Simulation summary

crystal & symmetry & case & theory & remark & result \\
\hline
monoclinic HfO2 & P21/c & Sn on Hf's site next to Sr on Hf's site & PBE0 & the host may rearrange around Sn_Hf–Sr_Hf(0); the host may rearrange around Sr_Hf(0) & association energy ((Sn_Hf-Sr_Hf) (q = 0) from Sn_Hf (q = 0) + Sr_Hf (q = 0), positive = bound) 0.43 eV \\
ordered Ge1.5Si1.5N4 & P-6, #174 & - & GAM & - & Hill shear modulus 108.0 GPa; polycrystalline Young's modulus (Hill) 274.0 GPa; elastic stiffness coefficient c11 344.5 GPa; elastic stiffness coefficient c12 153.4 GPa; elastic stiffness coefficient c13 79.71 GPa \\
glassy WTiAl (atomic ratio W:Ti:Al = 63:19:18) & - & - & r2SCAN meta-GGA & a learned potential made the glass & material density 13.260 g/cm^3; average atomic coordination 12.64; mean nearest-neighbour bond distance 2.865 Å; formation energy 0.187 eV atom⁻¹ \\
Au2HgSiSTe2Se & Cm & - & r2SCAN meta-GGA & - & enthalpy of formation -0.2 eV atom⁻¹ \\
Ni4Rh4Cu & I4/mmm & - & r2SCAN meta-GGA & - & reflectivity for light of wavelength 450 nm 67 %; reflectivity for light of wavelength 550 nm 71 %; reflectivity for light of wavelength 633 nm 73 %; reflectivity for light of wavelength 650 nm 73 % \\
matlockite-type strontium fluorobromide & P4/nmm, #129 & holes in the valence band & HSE06 + SOC & - & max. power factor/τ (T = 300 K) 5.7 ×10¹⁰ W/(m K² s); max. power factor/τ (T = 600 K) 17 ×10¹⁰ W/(m K² s); max. power factor/τ (T = 900 K) 24 ×10¹⁰ W/(m K² s) \\
HfOS (hafnium oxysulfide) & P4/nmm, #129 & - & r2SCAN+rVV10 & - & D_calc 9.37 g/cm^3; decomposition energy (negative if stable) 33 meV per atom; E_coh per atom 7.03 eV atom⁻¹ \\
CdHg3Te4 & R3m & at 1 GPa & Stillinger-Weber (force field) & - & lowest zone-centre optic mode frequency (negative when imaginary) 27.26 1/cm \\
KBH4 (potassium tetrahydroborate) & P42/nmc, #137 & - & r2SCAN meta-GGA & - & splitting of the top two valence bands 0.00 eV \\
rubidium indium neptunium chloride (Rb2InNpCl6) & P21/c, #14 & Np-237 Mossbauer data & r2SCAN meta-GGA & - & Np isomer shift relative to NpAl2 29 mm/s \\
uranium iron germanide (U3Fe2Ge7) & Cmmm, #65 & - & r2SCAN meta-GGA & - & ratio of absorption cross-section to particle volume for a small sphere suspended in water at wavelengths of 400 to 700 nm 13 μm²/μm³; ratio of absorption cross-section to particle volume for a small sphere suspended in water at wavelengths of 700 to 1350 nm 4.7 μm²/μm³ \\
Mn-Pt-Cu compound MnPt2Cu & I4/mmm, #139 & - & r2SCAN meta-GGA & - & unscreened intraband plasma energy 5.44 eV; energy of the lowest-lying plasmon 22.34 eV; −ε′/ε″ (633 nm) 0.06; α_s (opaque sample) 36 %; visible light transmission (VLT) through a 10 nm film 21 %; average interband ε₂ between 800 and 2500 nm 42 \\